DFT results

r²SCAN shifted to the HSE06 gap run on rhombohedral Ba3Sc4O9 (space group R-3, No. 148) finished: refractive index at 589 nm (E ⊥ c) = 2.02, RI at 589 nm (along c) = 2.09
r²SCAN shifted to the HSE06 gap run on monoclinic Cs3PuO4(OH)2·H2O (space group P21/c, No. 14) finished: n (λ = 589 nm, E nearly ⊥ bc) = 1.73, b-axis refractive index at 589 nm = 1.78, principal refractive index at 589 nm (axis inclined 5° to c) = 1.86
r²SCAN shifted to the HSE06 gap run on rhombohedral Ca3SeF3 (space group R-3, No. 148) finished: refractive index at 589 nm (E ⊥ c) = 2.69, RI at 589 nm (along c) = 2.23
r²SCAN+rVV10 shifted to the HSE06 gap run on rhombohedral As2SeS2 (space group R-3m, No. 166) finished: refractive index at 589 nm (E ⊥ c) = 6.25, RI at 589 nm (along c) = 5.62 [experiment: As2SeS2 (amorphous): refractive index = 2.55 (at 1550 nm)]
r²SCAN+rVV10 shifted to the HSE06 gap run on Li2MgZrTe4 (space group P2/m) finished: n (λ = 589 nm, E nearly ⊥ bc) = 3.39, b-axis refractive index at 589 nm = 4.29, principal refractive index at 589 nm (axis inclined 9° to c) = 4.26
r²SCAN shifted to the HSE06 gap run on rhombohedral Rb2BaMo2O8 (space group R-3m, No. 166) finished: refractive index at 589 nm (E ⊥ c) = 1.87, RI at 589 nm (along c) = 1.86
r²SCAN shifted to the HSE06 gap run on orthorhombic Na2HBO2 (space group Cmcm, No. 63) finished: index of refraction along a at a wavelength of 589 nm = 1.59, b-axis refractive index at 589 nm = 1.60, RI at 589 nm (along c) = 1.52
r²SCAN shifted to the HSE06 gap run on MgSiO3 post-perovskite finished: index of refraction along a at a wavelength of 589 nm = 1.78, b-axis refractive index at 589 nm = 1.76, RI at 589 nm (along c) = 1.74 [experiment: MgSiO3 (clinoenstatite): refractive index = 1.66 (at 589 nm, single value); MgSiO3 (enstatite (orthorhombic)): refractive index = 1.65 (at 589 nm, single value)]